DFT results

Compound & Symmetry & Functional & Result \\
\hline
TaW$_{4}$Ru$_{4}$ & I4/mmm, tetragonal & HISS & unit cell volume (18 atoms) 272.6 Å³ \\
Mg$_{2}$CdSn$_{3}$O$_{6}$ & Cm, monoclinic & rev-vdW-DF2 & unit cell volume (Z = 2) 425.8 Å³ \\